r2SCAN meta-GGA predicts that AlGa4N3O3 [Pmm2] has a cell volume V (Z = 1) of 132.7 Å³.

r2SCAN meta-GGA gives FeP [I4/mmm] a cell volume V of 54.71 Å³, a number of formula units Z of 2 and a volume per atom of 13.68 Å³.

r2SCAN meta-GGA predicts that Ni2ZnSi [Fm-3m] has a cell volume V of 178.0 Å³ and a number of atoms in the cell of 16.

GGA-PBEsol gives K2NaInF6 [Fm-3m] a cell volume V of 630.4 Å³ and a number of formula units Z of 4.